DFT results

cubic Sc3GaN [Pm-3m, No. 221] was studied in r²SCAN with the coupling to phonons, where its Sommerfeld coefficient γ (r2SCAN, SOC-corrected where applicable) equals 6.10 mJ/(mol K²). Within DFT (r2SCAN), monoclinic BaCoGe [C2/m, No. 12] is found to have an avg. Bader charge (Ba) of 1.24 e, an avg. Bader charge (Co) of -0.30 e and an avg. Bader charge (Ge) of -0.94 e. Within HSE06+SOC, free holes in brownmillerite Sr2In2O5 is found to have a Seebeck coefficient at 300 K and a carrier concentration of 1e+18 cm⁻³ of 530 μV/K, a Seebeck coefficient at 300 K and a carrier concentration of 1e+19 cm⁻³ of 332 μV/K, a Seebeck coefficient at 300 K and a carrier concentration of 1e+20 cm⁻³ of 136 μV/K and a Seebeck coefficient at 300 K and a carrier concentration of 1e+21 cm⁻³ of 17 μV/K. Within r²SCAN+rVV10, Ba2Y2Bi2S [I4/mmm] is found to have a density of states at the Fermi level with spin-orbit coupling of 0.83 per eV per atom. Within TASK, rhombohedral MgCd6Se6Te [R3m, No. 160] is found to have an orientationally averaged effective hole mass (harmonic average) of 0.569 m0. Within HSE06+SOC, hexagonal PbTe [P6_3/mmc, No. 194] is found to have a Seebeck coefficient at zero doping and 300 K with 1/τ(E) ∝ DOS(E) of -77 μV/K, a Seebeck coefficient at zero doping and 600 K with 1/τ(E) ∝ DOS(E) of -55 μV/K and a Seebeck coefficient at zero doping and 900 K with 1/τ(E) ∝ DOS(E) of -45 μV/K. RbGeTaSe5 [P-1] was studied in r²SCAN+rVV10, where its nearest-neighbour bond length d(Ge–Se) equals 2.33 Å, its nearest-neighbour bond length d(Ta–Se) equals 2.45 Å and its nearest-neighbour bond length d(Rb–Se) equals 3.50 Å. monoclinic Hf2Nb3Ge4 [P2_1/c, No. 14] was studied in DFT (r2SCAN), where its ρλ figure of merit along the worst transport axis equals 25.2 ×10⁻¹⁶ Ω m². Within r²SCAN+rVV10 shifted to the HSE06 gap, rhombohedral Cs2K2CdSb2 [R-3m, No. 166] is found to have a calculated excess of the optical onset over the energy gap of 0.69 eV, a direct-transition absorption onset at α = 10 × 10⁴ cm⁻¹ of 2.26 eV, an α at 589 nm (direct transitions only) of 3.0 per μm and an ideal solar cell efficiency for a 0.5 μm thick absorber with direct absorption only of 15.3 %. orthorhombic BaMgZnO3 [Cmcm, No. 63] was studied in hybrid DFT (HSE06), where its calculated direct band gap equals 3.95 eV and its calculated band-gap energy (incl. SOC) equals 3.93 eV. triclinic C3H20Cl2N2O5Pt [P-1, No. 2] was studied in r²SCAN+rVV10, where its m_e* (DOS) equals 5.6 m0, its effective DOS N_c (T = 300 K) equals 3.3e+20 cm⁻³, its energy separation between the two lowest conduction bands equals 0.01 eV, its density of states effective mass of holes equals 17 m0, its effective density of states in the valence band at 300 K equals 1.8e+21 cm⁻³ and its valence-band separation E_v1 − E_v2 equals 0.05 eV. Hf2NiGeSi [C2/m] was studied in DFT (r2SCAN), where its single-crystal elastic constant C46 equals 8.9 GPa. Within DFT (r2SCAN), wurtzite GaN [P6_3mc, No. 186] (+2.4% uniaxial deformation along [1-100]) is found to have a minimum optical phonon frequency ω_min at the Γ point (imaginary modes negative) of 139.6 cm⁻¹, a lattice thermal conductivity (κ_xx + κ_yy + κ_zz)/3 at 300 K of 208.4 W/(m K), a κ_lat ⊥ c at 300 K of 208.2 W/(m K), a lattice thermal conductivity in the c direction at 300 K of 208.7 W/(m K) and a directionally averaged lattice thermal conductivity at 300 K without isotope scattering of 286.8 W/(m K). In the lab, GaN (P63mc) shows a thermal conductivity of 2 W/(cm K) (single crystal, 1e+18 carriers per cm³, in the basal plane, 298 K, n-type, laser flash). In the lab, unstrained GaN (P63mc) shows a thermal conductivity of 220 W/(m K) and a thermal conductivity of 200 W/(m K) (along c). K3Y2ScSe6 [C2/m] was studied in r²SCAN+rVV10, where its heat of formation equals -2.00 eV per atom. Within r²SCAN+rVV10, triclinic Np2I8Br [P1, No. 1] is found to have a number of electrons in occupied 6d states per Np atom of 2.3, a number of electrons in occupied 5f states per Np atom of 4.0, a neptunium 5f band centre (filled states only, valence band top at zero) of -1.23 eV, a number of electrons in occupied 5p states per I atom of 5.1, an iodine 5p band centre (filled states only, valence band top at zero) of -1.81 eV and a number of electrons in occupied 4p states per Br atom of 5.3. Within r²SCAN+rVV10, rhombohedral ZrTe2 [R-3m, No. 166] is found to have a real part of the dielectric function at 633 nm of -0.92 and an imaginary part of the dielectric constant at a wavelength of 633 nm of 6.1. Within DFT (r2SCAN), the tetragonal Ti3Ni4Sb4 (001) surface [I-42m, No. 121] (top layer a half-occupied layer of Ni, then Sb) is found to have a WF of 3.96 eV. monoclinic SrVF4 [C2/c, No. 15] was studied in r²SCAN+U, where its E above hull equals 60 meV per atom and its mass per unit volume equals 4.09 g cm⁻³. Within PBEsol+DMFT, the tetragonal Sc2NiAl (110) surface [P4/mmm, No. 123] (t_film = 4.5 Å) is found to have a largest lasting magnetic moment of any d shell in the paramagnetic regime of 0.049 μ_B, a largest instantaneous d-shell magnetic moment of 1.028 μ_B and an effective mass enhancement of 1.031. tetragonal PrOsPO [P4/nmm, No. 129] was studied in DFT (r2SCAN), where its 450 nm reflectance equals 35 %, its 550 nm reflectance equals 43 %, its 633 nm reflectance equals 40 % and its 650 nm reflectance equals 40 %. Within PBEsol+DMFT, the rhombohedral PdNi3 (10-10) surface [R-3m, No. 166] (t_film = 3.7 Å) is found to have a largest lasting magnetic moment of any d shell in the paramagnetic regime of 0.913 μ_B and a largest instantaneous d-shell magnetic moment of 1.070 μ_B. monoclinic LaYO2(O2) [Cm, No. 8] was studied in DFT (PBEsol), where its fixed-lattice dE_g/dT near 300 K equals -1.191 meV/K, its ε_∞ (PBEsol) equals 4.40, its PBEsol static relative permittivity ε_r equals 15.3 and its average energy of the IR-active phonons calculated with PBEsol equals 60 meV. Within r²SCAN+rVV10, CdZnSn2As4 [I-4] (at 300 K) is found to have an ω at 50% κ_ph accumulation of 32 cm⁻¹ and an ω at 90% κ_ph accumulation of 79 cm⁻¹. ScIn3Se4Te2 [Cm] was studied in PET-OMat-S+D3(BJ) (machine-learned potential), where its modulus of rigidity (Hill average) equals 14.69 GPa, its E_VRH equals 38.68 GPa and its Voigt-Reuss-Hill Poisson ratio ν_VRH equals 0.317.